Computed values

Q: What does DFT-r2SCAN give for Y6As2P3Te [C2/m]?
A: The real permittivity ε′ at 633 nm is 10 and the imaginary permittivity ε″ at 633 nm is 7.7.

Task: estimate the DFT-r2SCAN result for orthorhombic VRhIr2 [#40].
Answer: real permittivity ε′ at 633 nm 12 and imaginary permittivity ε″ at 633 nm 58

Task: estimate the DFT-r2SCAN result for trigonal Mg2Rh3Ga [#164].
Answer: real permittivity ε′ at 633 nm -3.0 and imaginary permittivity ε″ at 633 nm 15

Q: What does DFT-r2SCAN give for monoclinic Sr2RhSn2 [#12]?
A: The real permittivity ε′ at 633 nm is 1.1 and the imaginary permittivity ε″ at 633 nm is 14.

Q: What does DFT-r2SCAN give for tetragonal Ni2AgAl3 [#123]?
A: The real permittivity ε′ at 633 nm is 0.80 and the imaginary permittivity ε″ at 633 nm is 15.

Q: What does r2SCAN+U give for cubic Co2Pd2O7 [#227]?
A: The real permittivity ε′ at 633 nm is 6.0 and the imaginary permittivity ε″ at 633 nm is 4.0.

Task: estimate the DFT-r2SCAN result for orthorhombic Rh4Pd [#71].
Answer: real permittivity ε′ at 633 nm -36 and imaginary permittivity ε″ at 633 nm 28

Task: estimate the DFT-r2SCAN result for tetragonal Ba2Ag3In5 [#115].
Answer: real permittivity ε′ at 633 nm -5.2 and imaginary permittivity ε″ at 633 nm 17

Q: What does DFT-r2SCAN give for cubic Ba2IrAgZn6 [#225]?
A: The real permittivity ε′ at 633 nm is 6.7 and the imaginary permittivity ε″ at 633 nm is 15.

Q: What does DFT-r2SCAN give for orthorhombic HfNiAs [#62]?
A: The real permittivity ε′ at 633 nm is 6.4 and the imaginary permittivity ε″ at 633 nm is 20.

Q: What does DFT-r2SCAN give for tetragonal LaCoN [#131]?
A: The real permittivity ε′ at 633 nm is 0.50 and the imaginary permittivity ε″ at 633 nm is 12.

Q: What does DFT-r2SCAN give for monoclinic RuZn13 [#12]?
A: The real permittivity ε′ at 633 nm is 0.40 and the imaginary permittivity ε″ at 633 nm is 31.

Task: estimate the DFT-r2SCAN result for tetragonal Ca2RhPt4Ge3 [#115].
Answer: real permittivity ε′ at 633 nm -7.5 and imaginary permittivity ε″ at 633 nm 18

Q: What does DFT-r2SCAN give for Ca3Ni3Ga8 [Immm]?
A: The real permittivity ε′ at 633 nm is -2.7 and the imaginary permittivity ε″ at 633 nm is 20.

Task: estimate the DFT-r2SCAN result for ScIrZn [P-62m].
Answer: real permittivity ε′ at 633 nm -3.5 and imaginary permittivity ε″ at 633 nm 12

Task: estimate the DFT-r2SCAN result for tetragonal BaPdSn2Si [#107].
Answer: real permittivity ε′ at 633 nm 5.7 and imaginary permittivity ε″ at 633 nm 20